Computed values

non-crystalline Zn–In–Ga–O (37.5 at.% Zn, 5.7 at.% In, 4.3 at.% Ga and 52.5 at.% O) was studied in r2SCAN with HSE06's shift (remark: a learned potential made the glass), where its refractive index at 633 nm equals 2.077. amorphous In88Sn7Si5 oxide was studied in r2SCAN with HSE06's shift (remark: a learned potential made the glass), where its refractive index at 633 nm equals 2.097. Within r2SCAN with HSE06's shift, amorphous Zn55Ga34Hf11 oxide (remark: a learned potential made the glass) is found to have a refractive index at 633 nm of 1.970. Within r2SCAN with HSE06's shift, amorphous In66Mg29Ge5 oxide (remark: a learned potential made the glass) is found to have a refractive index at 633 nm of 2.020. non-crystalline In–Ge–Sn–Zn–O (17.4 at.% In, 8.3 at.% Ge, 7.2 at.% Sn, 4.9 at.% Zn and 62.1 at.% O) was studied in r2SCAN with HSE06's shift (remark: a learned potential made the glass), where its refractive index at 633 nm equals 2.039. amorphous In85Si15 oxide was studied in r2SCAN with HSE06's shift (remark: a learned potential made the glass), where its refractive index at 633 nm equals 2.015. non-crystalline Sn–Zn–O (28.1 at.% Sn, 7.9 at.% Zn and 64 at.% O) was studied in r2SCAN with HSE06's shift (remark: a learned potential made the glass), where its refractive index at 633 nm equals 2.064.